Computed values

Within r2SCAN, a random solid solution of Zn0.75Cu0.25O [P6_3mc] is found to have a site-averaged size of the atomic-sphere spin moment on copper of 0.63 Bohr magnetons and a site-averaged size of the atomic-sphere spin moment on oxygen of 0.08 Bohr magnetons.

Within r2SCAN, a random solid solution of Cr0.5Ta0.5B2 [P6/mmm] is found to have a site-averaged size of the atomic-sphere spin moment on chromium of 2.28 Bohr magnetons.

Within r2SCAN, a random solid solution of Zr0.875Mn0.125O2 [P2_1/c] is found to have a site-averaged size of the atomic-sphere spin moment on manganese of 2.52 Bohr magnetons.